Crystal	Space group	Functional	Result
ytterbium gallium garnet (Yb3Ga5O12)	-	HSE06+D3	volume of the unit cell (160 atoms) 1776 Å³; volume per atom 11.10 Å³
Cu1 Na1 Se1	P-6m2	SevenNet-l3i5 (machine-learned potential)	volume of the unit cell 62.86 Å³; number of formula units Z 1
BaAgTe2	P4/nmm	r2SCAN meta-GGA	volume of the unit cell 255.9 Å³; number of formula units Z 2
Cs2AgSbCl6 double perovskite	-	DFT (PBEsol)	volume of the unit cell 1182 Å³; number of atoms in the cell 40
Cu2CoSiO5	C2/m	r2SCAN+U	volume of the unit cell 411.8 Å³; number of formula units Z 4
F6 Lu1 Na3	Ia-3	r2SCAN meta-GGA	volume of the unit cell (Z = 8) 1164 Å³
Ga2 Mg1 N4 Sn1	Pmm2	r2SCAN meta-GGA	volume of the unit cell 101.5 Å³; number of atoms in the cell 8
Hf5Ge3	P63/mcm	DFT (PBEsol)	volume of the unit cell (Z = 2) 298.7 Å³
Ca3 Cu2 Ge3	Cmcm	r2SCAN meta-GGA	volume of the unit cell (Z = 4) 651.5 Å³
F7 In1 Na2 Ni1	Imma	PBE+U	volume of the unit cell (Z = 4) 613.8 Å³
Al1 Cu1 Pt2	P4/mmm	optB88-vdW	volume of the unit cell 56.96 Å³; number of formula units Z 1; volume per atom 14.24 Å³
Ge1 O4 W1	Cc	r2SCAN+D4	volume of the unit cell 310.3 Å³; number of formula units Z 4
ReAlGe	P4/nmm	r2SCAN meta-GGA	volume of the unit cell (Z = 2) 85.94 Å³; volume per atom 14.32 Å³
I4 O1 S3 Zr2	P1	r2SCAN+D3(BJ)	volume of the unit cell 298.4 Å³; number of formula units Z 1
Ag1 As1 Cu2 Te4	I-42m	r2SCANh	volume of the unit cell (16 atoms) 446.4 Å³
Mg1 N2 Si1	R3m	PW91	volume of the unit cell (hexagonal axes) 134.5 Å³; number of atoms in the cell 12